γ-Si3N4 (space group Fd-3m) by PBE+D3(BJ) => unit cell volume (Z = 8) 462.6 Å³
CuPdSn8 (space group C222) by GGA-PBEsol => cell volume (20 atoms) 468.5 Å³
Ta3Nb2C5 (space group Immm) by SevenNet-0 (machine-learned potential) => unit-cell volume 226.7 Å³, number of formula units Z 2, volume per atom 11.33 Å³
In2(CN2)3 (space group C2/m) by r²SCAN => cell volume (22 atoms) 308.7 Å³
CeTcMnSi2 (space group I-4m2) by r²SCAN => cell volume 172.6 Å³, number of formula units Z 2
Y4Pt3Sb4 (space group P-43m) by GGA-PBE => unit cell volume 278.3 Å³, number of atoms in the cell 11
Al2GeS4 (space group P-3m1) by r2SCAN+D4 => conventional cell volume 148.7 Å³, number of atoms in the cell 7, volume per atom 21.24 Å³
1T-CoTe2 by GGA-PBEsol => unit cell volume 64.55 Å³, number of atoms in the cell 3
LiIrIn2 (space group Fm-3m) by GGA-PBEsol => cell volume V (16 atoms) 267.9 Å³
Rh (space group R-3m) by GGA-PBEsol => volume of the unit cell (hexagonal axes, 9 atoms) 121.7 Å³, volume per atom 13.53 Å³
NaGa4 (space group I4/mmm) by DFT-LDA => unit cell volume (Z = 2) 187.0 Å³
HgGeTe (space group C2/m) by GGA-PBEsol => unit-cell volume 345.4 Å³, number of atoms in the cell 12
HfV6Rh (space group P4/mmm) by r²SCAN => volume of the unit cell (Z = 1) 116.9 Å³
BaCd3O4 (space group I-42m) by r2SCAN+rVV10 => volume of the unit cell 258.2 Å³, number of atoms in the cell 16
C14 ZrAl2 (space group P6_3/mmc) by B3LYP => unit-cell volume 214.6 Å³, number of formula units Z 4
YAlF6 (space group Fm-3m) by GGA-PBEsol => unit cell volume (Z = 4) 501.8 Å³
HgCd2Te2Se (space group I-4m2) by r2SCAN+rVV10 => conventional cell volume 389.8 Å³, number of formula units Z 2
Zn16Al15Si2As15S16 (space group R3m) by r2SCANh => unit-cell volume (hexagonal axes) 4068 Å³, number of atoms in the cell 192
MgCrAlO4 (space group Imma) by rigid-ion Morse (force field) => cell volume (Z = 4) 273.9 Å³, volume per atom 9.781 Å³
Ga2AlP2As (space group P3m1) by PET-OMAD-S (machine-learned potential) => unit cell volume 252.5 Å³, number of formula units Z 2, volume per atom 21.04 Å³
P2Cl4 (space group P-1) by rev-vdW-DF2 => cell volume (Z = 1) 163.3 Å³
ordered Ga0.5Al0.5N (space group Cm) by PET-OMAD-S (machine-learned potential) => conventional cell volume (24 atoms) 262.2 Å³, volume per atom 10.93 Å³
alpha-MnS (space group Fm-3m) by r2SCAN+rVV10 => conventional cell volume 136.3 Å³, number of atoms in the cell 8
ordered TiPdGe0.5Si0.5 (space group R3m) by DFT-LDA => unit-cell volume (hexagonal axes) 588.2 Å³, number of atoms in the cell 36